First-principles data

When a Mg$_{\mathrm{Sb}}$ center in tellurantimony (Sb$_2$Te$_3$) (in the growth limit that most favours this defect) is calculated with r2SCAN+rVV10 with HSE06 band edges, the ΔE$_f$(q = 0) with the Fermi energy at the VBM is 0.02 eV and the ΔE$_f$(q = -1) with the Fermi energy at the VBM is 0.02 eV.
When a v$_{\mathrm{Si}}$ center in monoclinic K$_6$Si$_2$O$_7$ [P2$_1$/c] (in the growth limit that most favours this defect) is calculated with r2SCAN with HSE06 band edges, the ΔE$_f$(q = +2) with the Fermi energy at the VBM is 1.49 eV, the ΔE$_f$(q = +1) with the Fermi energy at the VBM is 1.53 eV, the ΔE$_f$(q = 0) with the Fermi energy at the VBM is 2.97 eV, the ΔE$_f$(q = -1) with the Fermi energy at the VBM is 5.98 eV, the ΔE$_f$(q = -2) with the Fermi energy at the VBM is 9.37 eV and the ΔE$_f$(q = -3) with the Fermi energy at the VBM is 13.68 eV.
When a Cu$_{\mathrm{i}}$ center in orthorhombic SnO (tin oxide) [Pmn2$_1$] (in the growth limit that most favours this defect) is calculated with r2SCAN+rVV10 with HSE06 band edges (remark: further charges may be stable), the ΔE$_f$(q = 0) with the Fermi energy at the VBM is 1.90 eV.
We ran r2SCAN with HSE06 band edges on a Sn$_{\mathrm{Bi}}$ center in monoclinic Rb$_2$Bi$_2$(SeO$_3$)$_3$F$_2$ [Cm] (lattice site 2a (0.71 0 0.18), growth environment most favourable for its incorporation) and found that its ΔE$_f$(q = +1) with the Fermi energy at the VBM is -1.36 eV, its ΔE$_f$(q = 0) with the Fermi energy at the VBM is 1.75 eV and its ΔE$_f$(q = -1) with the Fermi energy at the VBM is 3.68 eV.
We ran r2SCAN with HSE06 band edges on a Tm$_{\mathrm{Sr}}$ center in monoclinic SrZn$_2$(AsO$_4$)$_2$ [P2$_1$/c] (in the growth limit that most favours this defect) and found that its ΔE$_f$(q = +1) with the Fermi energy at the VBM is -1.37 eV and its ΔE$_f$(q = -1) with the Fermi energy at the VBM is 6.57 eV.
When a v$_{\mathrm{La}}$ center in tetragonal LaAgOS [P4/nmm] (in the growth limit that most favours this defect) is calculated with r2SCAN with HSE06 band edges (remark: The perfect crystal gains by a distortion that a defect or a carrier set off in another calculation, so it is probably unstable at 0 K, and these numbers are for the undistorted form), the ΔE$_f$(q = 0) with the Fermi energy at the VBM is 6.24 eV, the ΔE$_f$(q = -1) with the Fermi energy at the VBM is 6.26 eV, the ΔE$_f$(q = -2) with the Fermi energy at the VBM is 6.35 eV and the ΔE$_f$(q = -3) with the Fermi energy at the VBM is 6.54 eV.
We ran r2SCAN+rVV10 with HSE06 band edges on Mg on Ga's site in CdGa4Sb4Se [R3m] (site 3a at 0 0 0.4, in the growth that favours it most) and found that its ΔE$_f$(q = 0) with the Fermi energy at the VBM is 1.14 eV and its ΔE$_f$(q = -1) with the Fermi energy at the VBM is 1.17 eV.
When a v$_{\mathrm{F}}$ center in monoclinic SnPO$_3$F [P2$_1$/c] (in the growth limit that most favours this defect) is calculated with r2SCAN+rVV10 with HSE06 band edges, the ΔE$_f$(q = +1) with the Fermi energy at the VBM is -1.24 eV, the ΔE$_f$(q = 0) with the Fermi energy at the VBM is 1.62 eV and the ΔE$_f$(q = -1) with the Fermi energy at the VBM is 3.84 eV.
When V vacancy in BiZn2VO6 [P-1] (in the growth that favours it most) is calculated with r2SCAN with HSE06 band edges, the ΔE$_f$(q = +2) with the Fermi energy at the VBM is 3.30 eV, the ΔE$_f$(q = +1) with the Fermi energy at the VBM is 3.97 eV, the ΔE$_f$(q = 0) with the Fermi energy at the VBM is 5.53 eV, the ΔE$_f$(q = -1) with the Fermi energy at the VBM is 7.49 eV and the ΔE$_f$(q = -2) with the Fermi energy at the VBM is 9.45 eV.
When Rb vacancy in RbSn2(PO4)3 [R-3] (site 3a at 0 0 0, in the growth that favours it most) is calculated with r2SCAN with HSE06 band edges (remark: further charges may be stable), the ΔE$_f$(q = 0) with the Fermi energy at the VBM is 1.58 eV and the ΔE$_f$(q = -1) with the Fermi energy at the VBM is 3.14 eV.
When a N$_{\mathrm{O}}$ center in monoclinic PbTi$_2$O$_6$ (lead titanium oxide) [C2/m] (Wyckoff position 4i (0.35, 0, 0.89), chemical potentials set by the decomposition products) is calculated with r2SCAN with HSE06 band edges, the ΔE$_f$(q = +2) with the Fermi energy at the VBM is 1.16 eV and the ΔE$_f$(q = -1) with the Fermi energy at the VBM is 7.39 eV.
We ran r2SCAN with HSE06 band edges on P on Si's site in La2Si2O7 [P1] (site 1a at 0.46 0.87 0.05, in the growth that favours it most) and found that its ΔE$_f$(q = +1) with the Fermi energy at the VBM is -3.20 eV and its ΔE$_f$(q = -1) with the Fermi energy at the VBM is 6.46 eV.